At the r²SCAN, for its lowest face level, orthorhombic YHfZr7Al3 [Cmmm] shows a surface energy γ of 1.29 J m-2 and a workfunction ϕ of 3.50 eV.